C2H6S2 (P2_1/c, no. 14) by r2SCAN+rVV10 shifted to the HSE06 gap → photon energy at which the direct absorption coefficient reaches 1 μm⁻¹ 5.08 eV, calculated optical absorption onset relative to Eg 0.20 eV, photon energy at which the direct absorption coefficient reaches 10 μm⁻¹ 5.34 eV, linear absorption coefficient (direct transitions, 589 nm) 0.00 per μm, ideal solar cell efficiency for a 0.5 μm thick absorber with direct absorption only 0.0 %
InNpO4(OH)2 (P-1, no. 2) by r2SCAN shifted to the HSE06 gap → photon energy at which the direct absorption coefficient reaches 1 μm⁻¹ 3.35 eV, calculated optical absorption onset relative to Eg 0.22 eV, photon energy at which the direct absorption coefficient reaches 10 μm⁻¹ 4.21 eV, linear absorption coefficient (direct transitions, 589 nm) 0.00 per μm, ideal solar cell efficiency for a 0.5 μm thick absorber with direct absorption only 1.6 %
AgNiInF6 (P-31c, no. 163) by r2SCAN+U shifted to the HSE06 gap → photon energy at which the direct absorption coefficient reaches 1 μm⁻¹ 4.35 eV, calculated optical absorption onset relative to Eg 0.61 eV, photon energy at which the direct absorption coefficient reaches 10 μm⁻¹ 5.41 eV, linear absorption coefficient (direct transitions, 589 nm) 0.00 per μm, ideal solar cell efficiency for a 0.5 μm thick absorber with direct absorption only 0.0 %
Rb2SmTbO4 (P2/m, no. 10) by r2SCAN shifted to the HSE06 gap (remark: 4f levels left out) → photon energy at which the direct absorption coefficient reaches 1 μm⁻¹ 5.06 eV, calculated optical absorption onset relative to Eg 0.14 eV, photon energy at which the direct absorption coefficient reaches 10 μm⁻¹ 5.41 eV, linear absorption coefficient (direct transitions, 589 nm) 0.00 per μm, ideal solar cell efficiency for a 0.5 μm thick absorber with direct absorption only 0.0 %
Cs2SiTeS2 (C2/m) by r2SCAN+rVV10 shifted to the HSE06 gap → photon energy at which the direct absorption coefficient reaches 1 μm⁻¹ 3.51 eV, calculated optical absorption onset relative to Eg 0.26 eV, photon energy at which the direct absorption coefficient reaches 10 μm⁻¹ 4.05 eV, linear absorption coefficient (direct transitions, 589 nm) 0.00 per μm, ideal solar cell efficiency for a 0.5 μm thick absorber with direct absorption only 1.1 %
CsNaTcCl6 (P-31c, no. 163) by r2SCAN+rVV10 shifted to the HSE06 gap → photon energy at which the direct absorption coefficient reaches 1 μm⁻¹ 3.51 eV, calculated optical absorption onset relative to Eg 0.10 eV, photon energy at which the direct absorption coefficient reaches 10 μm⁻¹ 4.39 eV, linear absorption coefficient (direct transitions, 589 nm) 0.00 per μm, ideal solar cell efficiency for a 0.5 μm thick absorber with direct absorption only 0.8 %
C13H10BrNO (P-1, no. 2) by r2SCAN+rVV10 shifted to the HSE06 gap → photon energy at which the direct absorption coefficient reaches 1 μm⁻¹ 4.01 eV, calculated optical absorption onset relative to Eg 0.02 eV, photon energy at which the direct absorption coefficient reaches 10 μm⁻¹ 4.08 eV, linear absorption coefficient (direct transitions, 589 nm) 0.00 per μm, ideal solar cell efficiency for a 0.5 μm thick absorber with direct absorption only 0.0 %
potassium hydroxide (Cmc2_1, no. 36) by r2SCAN shifted to the HSE06 gap → photon energy at which the direct absorption coefficient reaches 1 μm⁻¹ 5.91 eV, calculated optical absorption onset relative to Eg 0.31 eV, photon energy at which the direct absorption coefficient reaches 10 μm⁻¹ 6.75 eV, linear absorption coefficient (direct transitions, 589 nm) 0.00 per μm, ideal solar cell efficiency for a 0.5 μm thick absorber with direct absorption only 0.0 %
BaHf(AsO4)2 (C2/m, no. 12) by r2SCAN shifted to the HSE06 gap → photon energy at which the direct absorption coefficient reaches 1 μm⁻¹ 6.43 eV, calculated optical absorption onset relative to Eg 0.32 eV, photon energy at which the direct absorption coefficient reaches 10 μm⁻¹ 7.11 eV, linear absorption coefficient (direct transitions, 589 nm) 0.00 per μm, ideal solar cell efficiency for a 0.5 μm thick absorber with direct absorption only 0.0 %
Pb2BrF3 (C2/m, no. 12) by r2SCAN shifted to the HSE06 gap+SOC → photon energy at which the direct absorption coefficient reaches 1 μm⁻¹ 4.29 eV, calculated optical absorption onset relative to Eg 0.04 eV, photon energy at which the direct absorption coefficient reaches 10 μm⁻¹ 4.53 eV, linear absorption coefficient (direct transitions, 589 nm) 0.00 per μm, ideal solar cell efficiency for a 0.5 μm thick absorber with direct absorption only 0.0 %
C8H18I4Si2 (P-1, no. 2) by r2SCAN+rVV10 shifted to the HSE06 gap → photon energy at which the direct absorption coefficient reaches 1 μm⁻¹ 3.89 eV, calculated optical absorption onset relative to Eg 0.03 eV, photon energy at which the direct absorption coefficient reaches 10 μm⁻¹ 4.61 eV, linear absorption coefficient (direct transitions, 589 nm) 0.00 per μm, ideal solar cell efficiency for a 0.5 μm thick absorber with direct absorption only 0.1 %
AgUNbO6 (P-31c, no. 163) by r2SCAN shifted to the HSE06 gap → photon energy at which the direct absorption coefficient reaches 1 μm⁻¹ 3.03 eV, calculated optical absorption onset relative to Eg 0.16 eV, photon energy at which the direct absorption coefficient reaches 10 μm⁻¹ 3.34 eV, linear absorption coefficient (direct transitions, 589 nm) 0.00 per μm, ideal solar cell efficiency for a 0.5 μm thick absorber with direct absorption only 4.2 %
C7H13ClN2O (P-1, no. 2) by r2SCAN+rVV10 shifted to the HSE06 gap → photon energy at which the direct absorption coefficient reaches 1 μm⁻¹ 4.37 eV, calculated optical absorption onset relative to Eg 0.17 eV, photon energy at which the direct absorption coefficient reaches 10 μm⁻¹ 4.37 eV, linear absorption coefficient (direct transitions, 589 nm) 0.00 per μm, ideal solar cell efficiency for a 0.5 μm thick absorber with direct absorption only 0.0 %
orthorhombic holmium aluminate by r2SCAN shifted to the HSE06 gap (remark: 4f levels left out) → photon energy at which the direct absorption coefficient reaches 1 μm⁻¹ 7.82 eV, calculated optical absorption onset relative to Eg 0.19 eV, photon energy at which the direct absorption coefficient reaches 10 μm⁻¹ 8.23 eV, linear absorption coefficient (direct transitions, 589 nm) 0.00 per μm, ideal solar cell efficiency for a 0.5 μm thick absorber with direct absorption only 0.0 %
barium molybdate (I4_1/amd, no. 141) by r2SCAN shifted to the HSE06 gap → photon energy at which the direct absorption coefficient reaches 1 μm⁻¹ 5.55 eV, calculated optical absorption onset relative to Eg 0.13 eV, photon energy at which the direct absorption coefficient reaches 10 μm⁻¹ 5.90 eV, linear absorption coefficient (direct transitions, 589 nm) 0.00 per μm, ideal solar cell efficiency for a 0.5 μm thick absorber with direct absorption only 0.0 %
CoSc2SnO6 (R3) by r2SCAN+U shifted to the HSE06 gap → photon energy at which the direct absorption coefficient reaches 1 μm⁻¹ 4.44 eV, calculated optical absorption onset relative to Eg 0.28 eV, photon energy at which the direct absorption coefficient reaches 10 μm⁻¹ 5.34 eV, linear absorption coefficient (direct transitions, 589 nm) 0.00 per μm, ideal solar cell efficiency for a 0.5 μm thick absorber with direct absorption only 0.0 %
copper chromate (C2/c, no. 15) by r2SCAN shifted to the HSE06 gap → photon energy at which the direct absorption coefficient reaches 1 μm⁻¹ 2.89 eV, calculated optical absorption onset relative to Eg 0.07 eV, photon energy at which the direct absorption coefficient reaches 10 μm⁻¹ 3.23 eV, linear absorption coefficient (direct transitions, 589 nm) 0.00 per μm, ideal solar cell efficiency for a 0.5 μm thick absorber with direct absorption only 4.7 %
Rb3BO3 (P21/c) by r2SCAN shifted to the HSE06 gap → photon energy at which the direct absorption coefficient reaches 1 μm⁻¹ 5.21 eV, calculated optical absorption onset relative to Eg 1.02 eV, photon energy at which the direct absorption coefficient reaches 10 μm⁻¹ 5.88 eV, linear absorption coefficient (direct transitions, 589 nm) 0.00 per μm, ideal solar cell efficiency for a 0.5 μm thick absorber with direct absorption only 0.0 %
SrMnO(BO3) (Pnma, no. 62) by r2SCAN+U shifted to the HSE06 gap → photon energy at which the direct absorption coefficient reaches 1 μm⁻¹ 3.82 eV, calculated optical absorption onset relative to Eg 0.26 eV, photon energy at which the direct absorption coefficient reaches 10 μm⁻¹ 4.22 eV, linear absorption coefficient (direct transitions, 589 nm) 0.00 per μm, ideal solar cell efficiency for a 0.5 μm thick absorber with direct absorption only 0.3 %
C3H9Cl2N5 (P-1) by r2SCAN+rVV10 shifted to the HSE06 gap → photon energy at which the direct absorption coefficient reaches 1 μm⁻¹ 5.04 eV, calculated optical absorption onset relative to Eg 0.04 eV, photon energy at which the direct absorption coefficient reaches 10 μm⁻¹ 5.05 eV, linear absorption coefficient (direct transitions, 589 nm) 0.00 per μm, ideal solar cell efficiency for a 0.5 μm thick absorber with direct absorption only 0.0 %
TlCaBiI6 (P312, no. 149) by r2SCAN+rVV10 shifted to the HSE06 gap → photon energy at which the direct absorption coefficient reaches 1 μm⁻¹ 3.17 eV, calculated optical absorption onset relative to Eg 0.26 eV, photon energy at which the direct absorption coefficient reaches 10 μm⁻¹ 3.42 eV, linear absorption coefficient (direct transitions, 589 nm) 0.00 per μm, ideal solar cell efficiency for a 0.5 μm thick absorber with direct absorption only 2.7 %
Rb2H2Cl3F (Fmm2, no. 42) by r2SCAN shifted to the HSE06 gap → photon energy at which the direct absorption coefficient reaches 1 μm⁻¹ 6.44 eV, calculated optical absorption onset relative to Eg 0.28 eV, photon energy at which the direct absorption coefficient reaches 10 μm⁻¹ 7.54 eV, linear absorption coefficient (direct transitions, 589 nm) 0.00 per μm, ideal solar cell efficiency for a 0.5 μm thick absorber with direct absorption only 0.0 %
ordered Rb0.5K1.5O (P-4m2, no. 115) by r2SCAN shifted to the HSE06 gap → photon energy at which the direct absorption coefficient reaches 1 μm⁻¹ 3.56 eV, calculated optical absorption onset relative to Eg 0.64 eV, photon energy at which the direct absorption coefficient reaches 10 μm⁻¹ 4.01 eV, linear absorption coefficient (direct transitions, 589 nm) 0.00 per μm, ideal solar cell efficiency for a 0.5 μm thick absorber with direct absorption only 0.9 %
Rb2VF4 (I4/mmm, no. 139) by r2SCAN+U shifted to the HSE06 gap → photon energy at which the direct absorption coefficient reaches 1 μm⁻¹ 5.43 eV, calculated optical absorption onset relative to Eg 2.12 eV, photon energy at which the direct absorption coefficient reaches 10 μm⁻¹ 5.83 eV, linear absorption coefficient (direct transitions, 589 nm) 0.00 per μm, ideal solar cell efficiency for a 0.5 μm thick absorber with direct absorption only 0.0 %
Cs2RbHg2F7 (I4/mmm) by r2SCAN shifted to the HSE06 gap → photon energy at which the direct absorption coefficient reaches 1 μm⁻¹ 4.81 eV, calculated optical absorption onset relative to Eg 1.74 eV, photon energy at which the direct absorption coefficient reaches 10 μm⁻¹ 5.20 eV, linear absorption coefficient (direct transitions, 589 nm) 0.00 per μm, ideal solar cell efficiency for a 0.5 μm thick absorber with direct absorption only 0.0 %
Sr2TeF2 (I4/mmm, no. 139) by r2SCAN shifted to the HSE06 gap → photon energy at which the direct absorption coefficient reaches 1 μm⁻¹ 3.49 eV, calculated optical absorption onset relative to Eg 0.37 eV, photon energy at which the direct absorption coefficient reaches 10 μm⁻¹ 3.98 eV, linear absorption coefficient (direct transitions, 589 nm) 0.00 per μm, ideal solar cell efficiency for a 0.5 μm thick absorber with direct absorption only 1.1 %
δ-BiBO by r2SCAN shifted to the HSE06 gap → photon energy at which the direct absorption coefficient reaches 1 μm⁻¹ 5.51 eV, calculated optical absorption onset relative to Eg 0.14 eV, photon energy at which the direct absorption coefficient reaches 10 μm⁻¹ 5.74 eV, linear absorption coefficient (direct transitions, 589 nm) 0.00 per μm, ideal solar cell efficiency for a 0.5 μm thick absorber with direct absorption only 0.0 %
Li2CaGeCl6 (C2/c, no. 15) by r2SCAN+rVV10 shifted to the HSE06 gap → photon energy at which the direct absorption coefficient reaches 1 μm⁻¹ 5.19 eV, calculated optical absorption onset relative to Eg 0.01 eV, photon energy at which the direct absorption coefficient reaches 10 μm⁻¹ 5.29 eV, linear absorption coefficient (direct transitions, 589 nm) 0.00 per μm, ideal solar cell efficiency for a 0.5 μm thick absorber with direct absorption only 0.0 %
BaCu(SeO3)2 (P2_1/c, no. 14) by r2SCAN shifted to the HSE06 gap → photon energy at which the direct absorption coefficient reaches 1 μm⁻¹ 4.26 eV, calculated optical absorption onset relative to Eg 0.76 eV, photon energy at which the direct absorption coefficient reaches 10 μm⁻¹ 4.50 eV, linear absorption coefficient (direct transitions, 589 nm) 0.00 per μm, ideal solar cell efficiency for a 0.5 μm thick absorber with direct absorption only 0.0 %
gypsum (CaSO4·2H2O) by r2SCAN+rVV10 shifted to the HSE06 gap → photon energy at which the direct absorption coefficient reaches 1 μm⁻¹ 8.11 eV, calculated optical absorption onset relative to Eg 0.22 eV, photon energy at which the direct absorption coefficient reaches 10 μm⁻¹ 9.45 eV, linear absorption coefficient (direct transitions, 589 nm) 0.00 per μm, ideal solar cell efficiency for a 0.5 μm thick absorber with direct absorption only 0.0 %
Rb3In3SnO8 (R-3m, no. 166) by r2SCAN shifted to the HSE06 gap → photon energy at which the direct absorption coefficient reaches 1 μm⁻¹ 4.16 eV, calculated optical absorption onset relative to Eg 0.44 eV, photon energy at which the direct absorption coefficient reaches 10 μm⁻¹ 4.80 eV, linear absorption coefficient (direct transitions, 589 nm) 0.00 per μm, ideal solar cell efficiency for a 0.5 μm thick absorber with direct absorption only 0.0 %
NaTmS2 (R-3m, no. 166) by r2SCAN shifted to the HSE06 gap (remark: 4f levels left out) → photon energy at which the direct absorption coefficient reaches 1 μm⁻¹ 4.27 eV, calculated optical absorption onset relative to Eg 0.99 eV, photon energy at which the direct absorption coefficient reaches 10 μm⁻¹ 4.31 eV, linear absorption coefficient (direct transitions, 589 nm) 0.00 per μm, ideal solar cell efficiency for a 0.5 μm thick absorber with direct absorption only 0.0 %